Q: What does DFT (PBEsol) give for orthorhombic HfTi2SiO8 (space group C222)?
A: The conventional cell volume is 268.9 Å³ and the number of atoms in the cell is 24.

Task: estimate the r2SCAN+rVV10 result for monoclinic Ce3Th4O14 (space group C2/m).
Answer: conventional cell volume 588.4 Å³ and number of formula units Z 2

Q: What does r2SCAN+U give for triclinic V7O15 (space group P-1)?
A: The conventional cell volume (Z = 2) is 631.0 Å³.

Task: estimate the r2SCANh result for tetragonal LaOCl (space group P4/nmm).
Answer: conventional cell volume (Z = 2) 117.5 Å³

Task: estimate the rev-vdW-DF2 result for trigonal ScGe2SbS5 (space group P3m1).
Answer: conventional cell volume (Z = 1) 192.7 Å³ and volume per atom 21.41 Å³

Task: estimate the r2SCAN meta-GGA result for tetragonal CrAgIn8 (space group P4/nmm).
Answer: conventional cell volume 1906 Å³ and number of formula units Z 8

Q: What does r2SCAN+U give for La7Ni8InO16(O2)8 (space group P1)?
A: The conventional cell volume is 611.0 Å³, the number of atoms in the cell is 48 and the volume per atom is 12.73 Å³.

Task: estimate the optB88-vdW result for orthorhombic InB3N4 (space group Imm2).
Answer: conventional cell volume 182.9 Å³ and number of atoms in the cell 16

Task: estimate the r2SCAN meta-GGA result for tetragonal CsCuH4 (space group I4/mcm).
Answer: conventional cell volume 431.3 Å³ and number of formula units Z 4

Q: What does r2SCAN meta-GGA give for orthorhombic CuScO2 (space group Pna2_1)?
A: The conventional cell volume (16 atoms) is 204.3 Å³.

Q: What does r2SCAN+U give for pyrochlore Lu2Sn2O7?
A: The conventional cell volume (88 atoms) is 1093 Å³.

Task: estimate the r2SCAN meta-GGA result for ScPtZn4 (space group P6/mmm).
Answer: conventional cell volume 91.14 Å³ and number of formula units Z 1

Task: estimate the BEEF-vdW result for orthorhombic W3NbRh2 (space group Fmm2).
Answer: conventional cell volume 392.3 Å³, number of atoms in the cell 24 and volume per atom 16.35 Å³

Task: estimate the r2SCAN meta-GGA result for BaMgO2 (space group P4/nmm).
Answer: conventional cell volume 120.8 Å³, number of formula units Z 2 and volume per atom 15.09 Å³

Q: What does PET-OMat-S (machine-learned potential) give for Ca8ZnAg3 (space group P422)?
A: The conventional cell volume (Z = 1) is 376.4 Å³.

Q: What does r2SCAN+D3(BJ) give for monoclinic SnGeSSe3 (space group Cm)?
A: The conventional cell volume is 572.2 Å³ and the number of atoms in the cell is 24.

Task: estimate the r2SCAN+U result for orthorhombic Lu2Cu2O5 (space group Pna2_1).
Answer: conventional cell volume (Z = 4) 449.3 Å³

Task: estimate the DFT (PBEsol) result for hexagonal BaNiAs (space group P6_3/mmc).
Answer: conventional cell volume (6 atoms) 138.1 Å³

Q: What does r2SCAN meta-GGA give for rhombohedral RbScS2 (space group R-3m)?
A: The conventional cell volume (hexagonal axes) is 292.2 Å³, the number of formula units Z is 3 and the volume per atom is 24.35 Å³.

Task: estimate the PET-OMat-S (machine-learned potential) result for monoclinic UZn2P2O10 (space group C2/m).
Answer: conventional cell volume 398.3 Å³ and number of atoms in the cell 30

Task: estimate the PET-OMAD-S (machine-learned potential) result for rhombohedral InSnBr3 (space group R-3).
Answer: conventional cell volume (hexagonal axes) 1097 Å³ and number of atoms in the cell 30

Task: estimate the PBE+D3(BJ) result for monoclinic ordered WSe1.5Te0.5 (space group P2_1/m).
Answer: conventional cell volume (12 atoms) 251.7 Å³ and volume per atom 20.97 Å³

Q: What does PET-MAD-S 1.6 (machine-learned potential) give for KTiS2 (space group P-3m1)?
A: The conventional cell volume is 82.19 Å³, the number of formula units Z is 1 and the volume per atom is 20.55 Å³.

Task: estimate the PET-MAD-S 1.6 (machine-learned potential) result for Ag3SCl (space group R3).
Answer: conventional cell volume (hexagonal axes, 15 atoms) 328.5 Å³ and volume per atom 21.90 Å³